Computed values

When SrSi6 in P4/mmm is calculated with PET-OMat-S (machine-learned potential) (remark: doubtful: it relaxed to a cell whose proportions differ from the given one's by over 8%), the cell volume is 136.2 Å³ and the number of atoms in the cell is 7.

We ran DFT-LDA on B2 TiCu and found that its conventional cell volume is 27.25 Å³, its number of atoms in the cell is 2 and its volume per atom is 13.62 Å³.

When BaSrCa2O2Te2 in P3m1 is calculated with MACE-MPA-0 (machine-learned potential), the unit-cell volume is 241.7 Å³ and the number of atoms in the cell is 8.

When Cd3GeSe5 in C222_1 is calculated with r2SCAN+rVV10, the cell volume (36 atoms) is 1003 Å³ and the volume per atom is 27.86 Å³.

When Pt2Cu13 in P-1 is calculated with r2SCAN meta-GGA, the volume of the conventional unit cell (15 atoms) is 180.7 Å³ and the volume per atom is 12.05 Å³.

We ran r2SCAN meta-GGA on LiHgVO4 in I2_12_12_1 and found that its cell volume is 362.3 Å³ and its number of formula units Z is 4.

When LaRu2Ge2 in I4/mmm is calculated with DFT (PBE), the conventional cell volume is 193.0 Å³ and the number of formula units Z is 2.

When Ba2AgH5 in P4/mmm is calculated with HSE06 hybrid DFT, the unit cell volume (Z = 1) is 134.2 Å³ and the volume per atom is 16.77 Å³.